r²SCAN predicts that Mn5FeSi2 (P-4m2, no. 115) has a volume of the conventional unit cell (8 atoms) of 94.88 Å³.
WC predicts that K4BeBi2 (R-3m, no. 166) has a volume of the conventional unit cell (hexagonal axes, Z = 3) of 863.9 Å³.
GGA-PBEsol predicts that Hf2Pd2Au (Cmcm, no. 63) has a volume of the conventional unit cell (Z = 4) of 350.5 Å³.
PET-MAD-S 1.6 (machine-learned potential) gives cristobalite-like GeSe2 (I-42d, no. 122) a volume of the conventional unit cell (Z = 4) of 336.7 Å³.
r²SCAN predicts that CdIn2 (Fm-3m, no. 225) has a volume of the conventional unit cell of 324.5 Å³ and a number of atoms in the cell of 12.
r2SCAN+U predicts that Cu5Ta3O10 (C2/m, no. 12) has a volume of the conventional unit cell (Z = 2) of 486.4 Å³.
r2SCAN+rVV10 predicts that NiVO3 (P-1, no. 2) has a volume of the conventional unit cell (Z = 2) of 95.80 Å³ and a volume per atom of 9.580 Å³.
r2SCAN+U predicts that AlCrF5 (Cmmm) has a volume of the conventional unit cell (28 atoms) of 404.6 Å³.
r²SCAN gives Na4Mg4Sb3P (Cm, no. 8) a volume of the conventional unit cell of 728.6 Å³ and a number of formula units Z of 2.
PET-MAD-S 1.6 (machine-learned potential) predicts that Ti3Ir3Si2Ge (P-6, no. 174) has a volume of the conventional unit cell (Z = 1) of 131.4 Å³.
rev-vdW-DF2 gives NbW2SnSi5 (Cm) a volume of the conventional unit cell of 273.8 Å³ and a number of atoms in the cell of 18.
SevenNet-l3i5 (machine-learned potential) gives Ba2BiPbO6 (C2/m, no. 12) a volume of the conventional unit cell (Z = 2) of 337.5 Å³.
PET-OMAD-S (machine-learned potential) predicts that P2TeO8 (Pnnm) has a volume of the conventional unit cell of 281.5 Å³ and a number of formula units Z of 2.
r²SCAN predicts that BaAl3Si3 (Pm-3n, no. 223) has a volume of the conventional unit cell (Z = 2) of 341.0 Å³.
LDA gives PbMg4SeTe4 (R3m, no. 160) a volume of the conventional unit cell (hexagonal axes, 30 atoms) of 1001 Å³ and a volume per atom of 33.36 Å³.
GGA-PBEsol gives MgCo3O4 (Pm, no. 6) a volume of the conventional unit cell (8 atoms) of 88.35 Å³.
r2SCAN+rVV10 predicts that SnBiAsTe (R-3m, no. 166) has a volume of the conventional unit cell (hexagonal axes, 24 atoms) of 693.1 Å³.
PBE0 predicts that Ag7MgAu8F32 (I422, no. 97) has a volume of the conventional unit cell of 1460 Å³, a number of formula units Z of 2 and a volume per atom of 15.21 Å³.
PET-OMat-S (machine-learned potential) gives PdCo7Si4 (Pmm2, no. 25) a volume of the conventional unit cell of 136.1 Å³ and a number of formula units Z of 1.
MACE-MPA-0 (machine-learned potential) predicts that CrPd6Ru2 (Immm) has a volume of the conventional unit cell of 267.6 Å³, a number of formula units Z of 2 and a volume per atom of 14.87 Å³.
PET-OMat-S (machine-learned potential) predicts that RuNiGe2 (Pmn21, no. 31) has a volume of the conventional unit cell of 115.7 Å³ and a number of atoms in the cell of 8.
r2SCAN+rVV10 predicts that TlLuMg3S5 (P21/m, no. 11) has a volume of the conventional unit cell of 406.6 Å³ and a number of atoms in the cell of 20.
PET-MAD-S 1.6 (machine-learned potential) predicts that Cs2LiGaF6 (P-3m1, no. 164) has a volume of the conventional unit cell (Z = 1) of 168.7 Å³.
mBEEF gives InGa4AlN6 (P3m1, no. 156) a volume of the conventional unit cell of 142.5 Å³, a number of atoms in the cell of 12 and a volume per atom of 11.87 Å³.
r2SCAN-L predicts that Mg2TeSe (P4/mmm, no. 123) has a volume of the conventional unit cell of 92.71 Å³, a number of formula units Z of 1 and a volume per atom of 23.18 Å³.
SevenNet-l3i5+D3(BJ) (machine-learned potential) gives YAlO3 (R32, no. 155) a volume of the conventional unit cell (hexagonal axes) of 343.4 Å³ and a number of atoms in the cell of 30.
r²SCAN predicts that Mn2FeP2 (P-4m2, no. 115) has a volume of the conventional unit cell of 65.40 Å³ and a number of atoms in the cell of 5.
LDA gives ZrIrSi (Pnma, no. 62) a volume of the conventional unit cell of 185.6 Å³ and a number of formula units Z of 4.
GGA-PBEsol predicts that CrNb2CN2 (Immm, no. 71) has a volume of the conventional unit cell (12 atoms) of 120.6 Å³.
GGA-PBEsol predicts that TiTa4VC4 (C2/m, no. 12) has a volume of the conventional unit cell (Z = 2) of 238.5 Å³ and a volume per atom of 11.92 Å³.
GGA-PBE gives CoAl (R-3m, no. 166) a volume of the conventional unit cell (hexagonal axes, Z = 6) of 155.8 Å³ and a volume per atom of 12.98 Å³.
RPBE gives thenardite-type Cd2SiO4 a volume of the conventional unit cell (Z = 8) of 759.4 Å³ and a volume per atom of 13.56 Å³.